Computed values

According to r2SCAN+rVV10, Mg<sub>2</sub>TeS (I-42d, #122) has a volume of the unit cell of 438.4 Å³ and a number of formula units Z of 4. According to GGA-PBE, pyrite-type tin(IV) oxide has a unit-cell volume (12 atoms) of 137.1 Å³. At the r²SCAN level, CoRh<sub>6</sub>Ir (P4/mmm, #123) shows a unit cell volume of 108.2 Å³ and a number of formula units Z of 1. According to r²SCAN, HgGeSe (Pmn21) (remark: doubtful: it relaxed to a cell whose proportions differ from the given one's by over 8%) has a volume of the conventional unit cell (6 atoms) of 166.6 Å³ and a volume per atom of 27.77 Å³.